Calculated properties

tetragonal BaAl4 [#139] by DFT (PBEsol) -> unit cell volume (10 atoms) 230.6 Å³